Calculated properties

Crystal & Symmetry & Functional & Result \\
\hline
Sc2As & #189 & BEEF-vdW & unit cell volume 180.6 Å³; number of atoms in the cell 9 \\
InZnTiHf & #99 & HSE & unit cell volume 74.08 Å³; number of atoms in the cell 4; volume per atom 18.52 Å³ \\
AgInTe2 & P-4m2 & LDA & unit cell volume 126.4 Å³; number of formula units Z 1 \\
Sr3Sn4Se & I4/mcm & r²SCAN+rVV10 & unit cell volume 966.7 Å³; number of atoms in the cell 32; volume per atom 30.21 Å³ \\
spinel CdIn2O4 & Fd-3m & GGA-PBEsol & unit cell volume (Z = 8) 789.5 Å³ \\
Cs3PrAc2O6 & C2/m & r²SCAN & unit cell volume 531.8 Å³; number of formula units Z 2 \\
fluorite-type strontium chloride & #225 & revPBE+D3 & unit cell volume (Z = 4) 355.5 Å³ \\
ZnRh2Mo & #123 & HSE & unit cell volume (Z = 1) 55.30 Å³ \\